Simulation summary

AgAuCe₂Si₂ [P3m1] (-4.5% axial strain along [11̄00] at fixed cross-section) was studied in GGA-PBEsol (remark: doubtful: the average over energy may be far from the value at the Fermi level itself, and can even change the other way), where its DOS near EF (about ±0.2 eV) equals 2.501 states/eV per atom.
the AsCaNi₂Si(001) surface [I4mm] (spin-unpolarized) was studied in r²SCAN, where its surface energy σ equals 1.26 J m-2.
Cs₂Se₈Sn₃Zn [P2₁2₁2₁] was studied in optB88-vdW, where its computed E_gap equals 0.94 eV. Measurements on it find a band gap of 2.12 eV (orthorhombic).
Within r²SCAN, CuGeSi₂Sr₂ [Fmmm] is found to have a volume-specific absorption cross-section σ_abs/V of a small sphere in H₂O (400–700 nm) of 11 μm²/μm³ and a volume-specific absorption cross-section σ_abs/V of a small sphere in H₂O (700–1350 nm) of 5.4 μm²/μm³.
Ba₂BiO₅Zn [Cmc2₁] was studied in HSE, where its computed band gap with SOC equals 0.00 eV.
Within r2SCAN + SOC, MnVP2O7 [C2] is found to have a V orbital magnetic moment (spin quantization axis along [0.13 0 1]) of -0.029 Bohr magnetons and a V orbital magnetic moment (spin quantization axis along b) of -0.028 Bohr magnetons.
the β-Al₀.₅Ga₁.₅O₃/β-AlIn₀.₂₅Ga₀.₇₅O₃ interface, (010) orientation, at the in-plane lattice constant of β-Ga₂O₃ was studied in a dielectric-dependent hybrid + SOC (remark: this method failed a lab check: barrier for holes), where its valence band step from β-AlIn₀.₂₅Ga₀.₇₅O₃ to β-Al₀.₅Ga₁.₅O₃ equals 0.142 eV.
Within r2SCAN+rVV10, O₇SbY₃ [P2₁/c] is found to have an E_form of -3.22 eV per atom.